Simulation summary

r²SCAN+rVV10 predicts that Ba2Bi3 (Immm) has a 44 component of the elastic stiffness tensor in Voigt notation of 14.3 GPa, a 55 component of the elastic stiffness tensor in Voigt notation of 24.8 GPa and a 66 component of the elastic stiffness tensor in Voigt notation of 17.4 GPa.
r²SCAN gives NbZn3Ga3 (R-3m) a partial DOS of Nb 4d states at EF per eV and Nb atom of 0.37, a partial DOS of Zn 3d states at EF per eV and Zn atom of 0.006, a partial DOS of Ga 4s states at EF per eV and Ga atom of 0.016 and a partial DOS of Ga 4p states at EF per eV and Ga atom of 0.22.